## tetragonal Ta5Ga3(321) (I4/mcm)
r²SCAN results
work function: 4.28 eV

## Ba2MnZn2As2O2 (I4/mmm), (103) surface, ending in Ba over Zn
r²SCAN results
work function: 1.75 eV

## antiperovskite Sc3InN(111)
r²SCAN results
work function: 4.23 eV

## tetragonal HfCuSi2(001) (P4/nmm), Si termination above Hf
r²SCAN results
work function: 4.19 eV

## Ta2NbAsP2 (Amm2), (010) surface, 10.0 Å film
r²SCAN results
work function: 4.28 eV

## Co2HfAl (Fm-3m), (111) surface, ending in half a plane of Co over Hf
r²SCAN results
work function: 3.57 eV

## Mn2As (F-43m), (110) surface, 5.8 Å film
mBEEF results
remark: doubtful
work function: 4.43 eV

## monoclinic ordered Zr0.5Ti0.5Se2(001) (P2/m)
r²SCAN+rVV10 results
work function: 5.59 eV

## monoclinic Ag8Sn3(100) (C2/m), 13.6 Å thick film
r²SCAN+SOC results
work function: 4.23 eV

## tetragonal GaBi2(110) (I4/mmm), 13.2 Å thick film
HSE12s results
work function: 4.02 eV

## CaCu4Zn2 (I4/mmm), (101) surface, 7.8 Å film
r²SCAN+D4 results
work function: 4.41 eV

## tetragonal Ta2Sn(103) (I4/mmm)
r²SCAN+rVV10 results
work function: 4.46 eV

## Y4C5 (Pbam), (100) surface
r²SCAN results
work function: 3.39 eV

## tetragonal ScMo2Al4(101) (I4/mmm), 16.5 Å thick film
HSE06 results
work function: 4.55 eV

## orthorhombic Mn6CoRu(131) (Cmmm)
r²SCAN results
work function: 3.96 eV

## tetragonal CaNi4B4(310) (P42/n), nonmagnetic calculation
r²SCAN results
work function: 4.07 eV

## LaNiRhSbP (P4/nmm), (100) surface, ending in LaNiRhSbP over LaNiRhSbP
r²SCAN results
work function: 4.04 eV

## D019 WIr3(10-11), 16.1 Å thick film
LDA results
work function: 4.92 eV

## rhombohedral CaC6(10-10), 6.2 Å thick film
HSEsol results
remark: doubtful
work function: 3.33 eV

## tetragonal La2Ni4GaP3(100) (P-4m2), LaNi2P2 termination above LaNi2GaP
r²SCAN results
work function: 3.69 eV

## monoclinic Sc4ZrO(100) (C2/c), a half-occupied layer of Sc termination above O
r²SCAN results
work function: 2.81 eV

## tetragonal distrontium rhodate(001) (I4/mmm)
r²SCAN results
work function: 3.17 eV

## tetragonal Fe8Co(332) (I4/mmm)
r²SCAN results
work function: 4.12 eV

## orthorhombic HfTiBi(001) (Pnma), 9.1 Å thick film
PBEsol results
work function: 4.06 eV

## orthorhombic In2GeTe3(103) (Immm)
r²SCAN results
work function: 4.41 eV

## rhombohedral Ni3Pt4(10-11) (R3), Ni termination above Pt, Pt, Pt, Ni and Pt
r²SCAN results
work function: 4.87 eV

## monoclinic Ba7SrPd3(11-1) (Cm), Sr termination above Ba
r²SCAN+rVV10 results
work function: 2.46 eV

## cubic ScHfCoIr(110) (F-43m), ScHfCoIr termination above ScHfCoIr
r²SCAN results
work function: 4.17 eV

## hexagonal CeNi2Al3(10-11) (P6/mmm), a half-occupied layer of Al termination above Ni
r²SCAN results
work function: 4.14 eV

## tetragonal Hf2CoN2(001) (I4/mmm), 11.6 Å thick film
r²SCAN results
remark: doubtful: the cells may be in different spin or electronic states, so their differences needn't come from the stated change
work function: 2.67 eV

## orthorhombic scandium monocarbide(001) (Pnma), Sc termination above 2 C, Sc and Sc
r²SCAN results
work function: 3.46 eV

## rhombohedral Ti2FeRhSb2(0001) (R3m), Sb termination above Fe
r²SCAN results
work function: 4.96 eV